{"formula": "SrCaMg4BiSb3", "sg": "P3m1", "xc": "r²SCAN", "unit cell volume (10 atoms) [Å³]": 298.3}
{"formula": "triclinic Sn3AuPtGe5", "sg": "P1, triclinic", "xc": "PBEsol", "unit cell volume [Å³]": 203.2, "number of formula units Z": 1, "volume per atom [Å³]": 20.32}
{"formula": "tetragonal Sn4AgRh3Ba2", "sg": "P-4m2, tetragonal", "xc": "r²SCAN", "unit cell volume [Å³]": 241.1, "number of atoms in the cell": 10, "volume per atom [Å³]": 24.11}
{"formula": "triclinic Pr3CBr5", "sg": "P-1, triclinic", "xc": "r2SCAN+rVV10", "unit cell volume [Å³]": 555.8, "number of atoms in the cell": 18}
{"formula": "monoclinic NbTa3N4", "sg": "C2/m, monoclinic", "xc": "PET-OMat-S (machine-learned potential)", "unit cell volume [Å³]": 345.4, "number of formula units Z": 4, "volume per atom [Å³]": 10.79}
{"formula": "hexagonal Zn3Sc", "sg": "P63/mmc, hexagonal", "xc": "PBE", "unit cell volume [Å³]": 133.1, "number of atoms in the cell": 8}
{"formula": "Co3N", "sg": "P6322", "xc": "r²SCAN", "unit cell volume [Å³]": 77.36, "number of atoms in the cell": 8, "volume per atom [Å³]": 9.670}
{"formula": "VNi15Al4", "sg": "R-3m", "xc": "r²SCAN", "unit cell volume (hexagonal axes, 60 atoms) [Å³]": 654.6}
{"formula": "GaAl5N4P2", "sg": "P3m1", "xc": "rMS-RPBEl", "unit cell volume [Å³]": 162.9, "number of formula units Z": 1}
{"formula": "orthorhombic AlGa5Co6", "sg": "Cmmm, orthorhombic", "xc": "PET-OMat-S (machine-learned potential)", "unit cell volume (24 atoms) [Å³]": 285.7}
{"formula": "cubic RuTa7", "sg": "Im-3m, cubic", "xc": "r²SCAN", "unit cell volume [Å³]": 277.6, "number of formula units Z": 2, "volume per atom [Å³]": 17.35}
{"formula": "rhombohedral magnesium telluride", "sg": "R3m, rhombohedral", "xc": "HSE06", "unit cell volume (hexagonal axes) [Å³]": 606.4, "number of atoms in the cell": 18}
{"formula": "tetragonal CrTa3", "sg": "P4/mmm, tetragonal", "xc": "r²SCAN", "unit cell volume (4 atoms) [Å³]": 65.84, "volume per atom [Å³]": 16.46}
{"formula": "monoclinic VTiSi2", "sg": "P2/m, monoclinic", "xc": "TM", "unit cell volume [Å³]": 53.72, "number of atoms in the cell": 4, "volume per atom [Å³]": 13.43}
{"formula": "tetragonal SnTa8", "sg": "I4/mmm, tetragonal", "xc": "r²SCAN", "unit cell volume (Z = 2) [Å³]": 331.9, "volume per atom [Å³]": 18.44}
{"formula": "cubic strontium zirconate", "sg": "Pm-3m, cubic", "xc": "r²SCAN", "unit cell volume [Å³]": 71.50, "number of formula units Z": 1}
{"formula": "hexagonal Al2Cu4TiHf", "sg": "P-6m2, hexagonal", "xc": "r2SCAN+SOC", "unit cell volume [Å³]": 115.2, "number of formula units Z": 1}
{"formula": "trigonal V2ScK2CsO8", "sg": "P-3m1, trigonal", "xc": "PBE", "unit cell volume (14 atoms) [Å³]": 234.1, "volume per atom [Å³]": 16.72}
{"formula": "monoclinic CdCu2GeTe3S", "sg": "Cm, monoclinic", "xc": "r²SCAN", "unit cell volume (16 atoms) [Å³]": 419.2}
{"formula": "Mg4InGa", "sg": "P4/mmm", "xc": "r²SCAN", "unit cell volume [Å³]": 145.0, "number of formula units Z": 1, "volume per atom [Å³]": 24.16}
{"formula": "triclinic Tc3Cu2Sr3O10", "sg": "P1, triclinic", "xc": "r2SCAN+U", "unit cell volume (Z = 2) [Å³]": 441.7}
{"formula": "hexagonal Cr13Y3B2", "sg": "P6/mmm, hexagonal", "xc": "PBE", "unit cell volume [Å³]": 250.2, "number of formula units Z": 1, "volume per atom [Å³]": 13.90}
{"formula": "CaMgAu2Ga", "sg": "I-4m2", "xc": "BEEF-vdW", "unit cell volume (10 atoms) [Å³]": 224.2, "volume per atom [Å³]": 22.42}
{"formula": "triclinic SrBaSi4O4N4", "sg": "P1, triclinic", "xc": "r²SCAN", "unit cell volume [Å³]": 374.9, "number of formula units Z": 2}
{"formula": "rhombohedral GeSe", "sg": "R3m", "xc": "PET-MAD-S 1.6 (machine-learned potential)", "unit cell volume (hexagonal axes) [Å³]": 141.4, "number of formula units Z": 3}
{"formula": "Ge3Si", "sg": "P3m1", "xc": "PBE", "unit cell volume [Å³]": 184.5, "number of atoms in the cell": 8, "volume per atom [Å³]": 23.06}
{"formula": "hexagonal GaMoB4", "sg": "P6/mmm, hexagonal", "xc": "r²SCAN", "unit cell volume [Å³]": 56.83, "number of atoms in the cell": 6}
{"formula": "tetragonal AlNi4Ru2Ge5", "sg": "I4/mmm, tetragonal", "xc": "PBEsol", "unit cell volume [Å³]": 303.8, "number of formula units Z": 2}
{"formula": "MnFe", "sg": "Pm-3m", "xc": "OFR2", "unit cell volume [Å³]": 21.54, "number of atoms in the cell": 2, "volume per atom [Å³]": 10.77}
{"formula": "monoclinic IrAuF8", "sg": "P21, monoclinic", "xc": "PBE", "unit cell volume [Å³]": 398.8, "number of formula units Z": 2}
{"formula": "luzonite AlGa3As4", "sg": "P-43m", "xc": "PET-OMAD-S (machine-learned potential)", "unit cell volume [Å³]": 182.3, "number of atoms in the cell": 8, "volume per atom [Å³]": 22.79}
{"formula": "CsNaZn2P2", "sg": "P-3m1", "xc": "PET-OMat-S (machine-learned potential)", "unit cell volume [Å³]": 147.9, "number of formula units Z": 1, "volume per atom [Å³]": 24.65}